DFT results

When Ba3Fe2HfO8 (P-3m1) is calculated with r²SCAN+U (remark: has imaginary modes; without LO-TO splitting), the ω_max(Γ) is 802 cm^-1.
When a rock-salt GdTe(111) slab (top layer a half-occupied layer of Gd, then Te) is calculated with r²SCAN+rVV10, the work function φ is 3.22 eV.
We ran r²SCAN+D3(BJ) on TaVPt6 (Cmmm) ((001) in-plane biaxial strain of +1.6%) and found that its near-Fermi-level density of states (DOS, window half-width ≈ 0.2 eV) is 0.562 states/eV per atom, its degree of spin polarisation around E_F is 29.18 %, its largest on-site spin moment is 1.532 μB, its strain energy is 12.51 meV/atom and its avg. in-plane stress (+ = tension) is 8.131 GPa.
When Zn3Ga6Sn (Cmc21) is calculated with r2SCAN meta-GGA, the electron occupation of the 3d subshell per zinc atom is 9.9, the mean energy of the filled zinc 3d states measured from the Fermi level is -7.82 eV, the electron occupation of the 4s subshell per gallium atom is 1.3, the mean energy of the filled gallium 4s states measured from the Fermi level is -6.00 eV, the electron occupation of the 4p subshell per gallium atom is 2.2 and the mean energy of the filled gallium 4p states measured from the Fermi level is -3.88 eV.
We ran r2SCAN meta-GGA on CaIrPtGe2 (I-4m2) and found that its closest Ir–Ge contact distance is 2.49 angstrom, its closest Pt–Ge contact distance is 2.49 angstrom and its closest Ca–Ge contact distance is 3.18 angstrom.
When Na2SrMg(PO4)2 (C2/c) (300 K) is calculated with r2SCAN meta-GGA, the intragrain lattice thermal conductivity along a for a grain size of 100 nm is 1.8 W/(m·K), the single-grain lattice thermal conductivity κ_l (b axis, 100 nm grain) is 1.9 W/(m·K) and the lattice thermal conductivity along the c axis within a single 100 nm grain is 1.4 W/(m·K).
When CoPtGa2O6 (I41/acd) is calculated with r²SCAN+U (remark: the magnetic order is undecided), the magnetic moment is 0.15 Bohr magnetons per atom.
When Ba2ScO3F (I4mm) is calculated with r2SCAN meta-GGA, the vibrational frequency with the highest IR intensity is 306 cm^-1, the intensity of the strongest IR band is 1931 km/mol, the total IR intensity is 5153 km/mol and the maximum polar-mode LO frequency ω_LO is 601 cm^-1.
We ran r²SCAN+rVV10 on a film of hexagonal CdSe(10-10) on tetragonal Ca4As2O(001) and found that its ideal work of separation (W_sep) is 0.79 J m-2, its shortest distance across the interface is 2.66 angstrom and its interface dipole Δ is 1.70 eV.
We ran r²SCAN with HSE06 band edges on Nb on Mo's site in Sr2ZnMoO6 (I4/m) and found that its (+/-) transition level above the valence band is 0.83 eV and its (+/-) transition level below the conduction band is 2.81 eV.
When SrGa2P2 (P2/m) is calculated with r2SCAN meta-GGA, the calculated energy gap is 0.74 eV.
When the orthorhombic Sc2S3(001)/cubic pyrochlore Ca2Nb2O7(110) heterointerface is calculated with r²SCAN+rVV10 with HSE06 band edges, the valence band offset ΔE_v (positive if lower in Ca2Nb2O7) is 0.889 eV and the conduction band offset ΔE_c (positive if lower in Ca2Nb2O7) is -0.106 eV.